[r2SCAN+rVV10] RbK2SbBr8 (P-1): volume of the unit cell = 413.5 Å³, number of atoms in the cell = 12
[PBEsol] NbIrSi (Pnma): volume of the unit cell (Z = 4) = 175.5 Å³
[r2SCAN+rVV10] Tl₄MgTe₇ (P4̄2₁m, no. 113): volume of the unit cell = 761.5 Å³, number of formula units Z = 2
[rev-vdW-DF2] ZrPtSSe₃ (Cm, no. 8): volume of the unit cell (Z = 2) = 270.1 Å³, volume per atom = 22.51 Å³
[r2SCAN+rVV10] LiCuIn₂Te₄ (I4̄2m, no. 121): volume of the unit cell = 496.6 Å³, number of formula units Z = 2, volume per atom = 31.04 Å³
[r2SCAN+rVV10] Tl₂CaTa₂O₇ (C2/m, no. 12): volume of the unit cell (24 atoms) = 350.9 Å³
[SevenNet-l3i5 (machine-learned potential)] Nb2Ni (P4/nmm): volume of the unit cell = 96.43 Å³, number of formula units Z = 2, volume per atom = 16.07 Å³
[SevenNet-l3i5 (machine-learned potential)] LaCu2Zn3 (P6/mmm): volume of the unit cell = 103.8 Å³, number of formula units Z = 1, volume per atom = 17.31 Å³
[r²SCAN] ScRhNi₂ (P4/mmm, no. 123): volume of the unit cell = 53.25 Å³, number of atoms in the cell = 4
[MACE-MPA-0 (machine-learned potential)] MnCd₃O₄ (P4/mmm, no. 123): volume of the unit cell = 105.2 Å³, number of formula units Z = 1
[PET-OMat-S+D3(BJ) (machine-learned potential)] YIn2GaO6 (R3): volume of the unit cell (hexagonal axes, 30 atoms) = 374.3 Å³
[PET-OMAD-S+D3(BJ) (machine-learned potential)] BaCaHfTiO6 (I-4): volume of the unit cell = 248.3 Å³, number of atoms in the cell = 20, volume per atom = 12.42 Å³
[PBEsol] Pd8TeSe (C2): volume of the unit cell = 312.0 Å³, number of formula units Z = 2, volume per atom = 15.60 Å³
[MACE-MPA-0 (machine-learned potential)] PtCu (P6̄m2, no. 187): volume of the unit cell = 28.00 Å³, number of atoms in the cell = 2
[r²SCAN] V₄NiAuC₂ (P6̄m2, no. 187): volume of the unit cell = 92.64 Å³, number of formula units Z = 1, volume per atom = 11.58 Å³
[r2SCAN+rVV10] Fe5Nb2O12 (R3): volume of the unit cell (hexagonal axes, Z = 3) = 622.4 Å³
[PBEsol] Ba₂SiMnS₆ (P3̄m1, no. 164): volume of the unit cell = 214.0 Å³, number of formula units Z = 1
[r²SCAN] Be₄B (tetraberyllium boride) (I4/m, no. 87): volume of the unit cell = 75.00 Å³, number of formula units Z = 2
[rMS-RPBEl] LaHg₃Al (I4mm, no. 107): volume of the unit cell = 241.4 Å³, number of formula units Z = 2
[r2SCAN+rVV10] Bi₂O₂(SeO₃) (Cc, no. 9): volume of the unit cell (Z = 4) = 458.9 Å³, volume per atom = 14.34 Å³
[PBEsol] Y₂GeO₄ (C2/m, no. 12): volume of the unit cell (Z = 4) = 407.1 Å³
[PET-OMAD-S (machine-learned potential)] Ti₂B (Fd3̄m, no. 227): volume of the unit cell (Z = 16) = 676.6 Å³
[LDA] body-centered cubic gold: volume of the unit cell (2 atoms) = 33.16 Å³
[LDA] GeSiC₂ (P6̄m2, no. 187): volume of the unit cell = 57.65 Å³, number of formula units Z = 1
[WC] ZrSi₅N₈ (F4̄3m, no. 216): volume of the unit cell = 516.8 Å³, number of atoms in the cell = 56
[PBE] Ni₃Sn₄ (C2/m, no. 12): volume of the unit cell = 256.9 Å³, number of atoms in the cell = 14
[r²SCAN] TmMgSn (I4/mmm, no. 139): volume of the unit cell (12 atoms) = 296.2 Å³, volume per atom = 24.68 Å³
[optB88-vdW] Ti₂TaNbO₈ (Immm, no. 71): volume of the unit cell = 271.7 Å³, number of atoms in the cell = 24, volume per atom = 11.32 Å³
[r2SCAN+U] SrNiF₄ (P2₁/c, no. 14): volume of the unit cell = 326.4 Å³, number of atoms in the cell = 24
[PBEsol] Pb₂MgWO₆ (PMW) (Fm3̄m, no. 225): volume of the unit cell (Z = 4) = 502.3 Å³
[r²SCAN] EuPS₃ (P2₁/c, no. 14): volume of the unit cell (20 atoms) = 467.4 Å³
[r²SCAN] TaNiGe (Pnma, no. 62): volume of the unit cell = 167.7 Å³, number of formula units Z = 4